First-principles data

| Formula | Space group | Method | Result |
|---|---|---|---|
| aluminum bromide | P2_1/c | vdW-DF3-opt2 | unit cell volume 504.0 Å³; number of formula units Z 4 |
| hexagonal nickel(II) telluride | - | r2SCAN+rVV10 | unit cell volume 72.60 Å³; number of formula units Z 2 |
| Ba2Fe6O11 | P321 | r2SCAN+U | cell volume 294.5 Å³; number of formula units Z 1; volume per atom 15.50 Å³ |
| SrAu3Sn3 | Pmmn | r2SCAN | conventional cell volume (14 atoms) 337.4 Å³ |
| Sc2PdPtZn | Cm | HISS | unit-cell volume (10 atoms) 180.8 Å³ |
| CuAgNiSn2 | P3m1 | r2SCAN | conventional cell volume 88.10 Å³; number of atoms in the cell 5 |
| indium monoselenide | Pnnm | PET-OMat-S (machine-learned potential) | cell volume V (Z = 4) 232.0 Å³ |
| KIn2Ga2 | I4/mmm | PBEsol | conventional cell volume 247.4 Å³; number of formula units Z 2; volume per atom 24.74 Å³ |
| aluminum phosphide | Pa-3 | PBEsol | unit-cell volume 298.3 Å³; number of atoms in the cell 16; volume per atom 18.64 Å³ |
| V8Ni | I4/mmm | MEAM (force field) | unit-cell volume (18 atoms) 239.2 Å³ |
| PbMgSeTe | P63mc | PET-OMat-S (machine-learned potential) | volume of the unit cell 265.0 Å³; number of atoms in the cell 8 |
| clinopyroxene LiCrGe2O6 | P2_1/c | revPBE | unit cell volume (40 atoms) 462.0 Å³ |
| Ba2MgCu | R3m | SG4 | volume of the conventional unit cell (hexagonal axes) 476.7 Å³; number of atoms in the cell 12 |
| CrMnAs2 | Pmc21 | PBEsol | unit cell volume 110.1 Å³; number of formula units Z 2; volume per atom 13.77 Å³ |
| Sr6ZnBi2 | P-62m | r2SCAN+rVV10 | volume of the unit cell 343.3 Å³; number of formula units Z 1 |
| La5S4Br | R-3m | rev-vdW-DF2 | conventional cell volume (hexagonal axes, 30 atoms) 768.9 Å³ |
| La3V3Tl2C2 | P-4m2 | PET-OMat-S (machine-learned potential) | unit-cell volume (Z = 1) 216.3 Å³ |
| La2BiI2 | R-3m | rev-vdW-DF2 | unit cell volume (hexagonal axes) 593.5 Å³; number of atoms in the cell 15; volume per atom 39.57 Å³ |
| La3Ge4Si2N11 | P4bm | r2SCAN | conventional cell volume (Z = 2) 544.8 Å³ |
| Cs4BeP2 | R-3m | PBEsol | volume of the unit cell (hexagonal axes, Z = 3) 810.2 Å³ |
| MoRe8 | I4/mmm | PET-OMat-S (machine-learned potential) | unit cell volume (Z = 2) 274.6 Å³; volume per atom 15.26 Å³ |
| antimonyl iodide | P4/nmm | r2SCAN+D4 | unit cell volume (6 atoms) 140.2 Å³; volume per atom 23.37 Å³ |
| CrPd5 | P-62m | r2SCAN | volume of the conventional unit cell 89.16 Å³; number of formula units Z 1; volume per atom 14.86 Å³ |
| CuAl | R-3m | PET-MAD-S 1.6 (machine-learned potential) | cell volume V (hexagonal axes, 6 atoms) 80.22 Å³ |